At the r2SCAN meta-GGA level, orthorhombic Ca₂C₃ [Fdd2] shows an electric field gradient V_zz at Ca of -3.11 ×10²¹ V/m², a quadrupole asymmetry parameter for calcium of 0.85, a Ca quadrupolar coupling constant C_Q (absolute value) of 3.06 MHz and a highest pure quadrupole resonance frequency of calcium of 0.606 MHz.